Q: What does DFT (PBEsol) give for a neutral Li-site vacancy (V_Li) (next to 4 Ga and 4 Li) in Li2RhGa (No. 216) (periodic cell with 32 atoms)?
A: The mean density of states in a window of roughly ±0.4 eV centred on E_F is 0.330 states/eV per atom.

Task: estimate the vdW-DF result for MoW2N3 (P-62c) (+2% biaxial strain in the (11-20) plane, other dimensions held).
Answer: mean density of states in a window of roughly ±0.4 eV centred on E_F 0.478 states/eV per atom

Task: estimate the DFT-LDA result for a P-on-Ge substitution (P_Ge) (site 1 of 4) in ordered Sn0.2Ge0.8 (No. 12) (dopant: P, 12.5%).
Answer: mean density of states in a window of roughly ±0.4 eV centred on E_F 0.172 states/eV per atom

Task: estimate the DFT (PBEsol) result for a neutral Zr-site vacancy (V_Zr) in ordered Zr0.5Ti0.5N (No. 166) (periodic cell with 32 atoms).
Answer: mean density of states in a window of roughly ±0.4 eV centred on E_F 0.322 states/eV per atom

Q: What does DFT (PBEsol) give for HfScN2 (P4/mmm)?
A: The mean density of states in a window of roughly ±0.4 eV centred on E_F is 0.201 states/eV per atom, the polycrystalline shear modulus in the Voigt-Reuss-Hill approximation is 190.4 GPa, the VRH-averaged elastic modulus E is 458.2 GPa, the highest zone-center phonon frequency of the computed cell is 523.5 1/cm, the mixing energy relative to HfN and ScN in the Fm-3m structure is -85.92 meV/atom and the Poisson's ratio from the Hill-averaged bulk and shear moduli is 0.203.

Task: estimate the WC result for Pd3Au2CuSn6 (No. 164).
Answer: mean density of states in a window of roughly ±0.4 eV centred on E_F 0.405 states/eV per atom

Task: estimate the r2SCAN meta-GGA result for CuRh2Se4 (No. 227) ((001) biaxial strain, ε = +0.8%).
Answer: mean density of states in a window of roughly ±0.4 eV centred on E_F 0.453 states/eV per atom, strain energy 1.059 meV/atom and mean in-plane normal stress in the tension-positive convention 1.109 GPa

Task: estimate the DFT (PBE) result for Ti3SeS2 (No. 187).
Answer: mean density of states in a window of roughly ±0.4 eV centred on E_F 0.376 states/eV per atom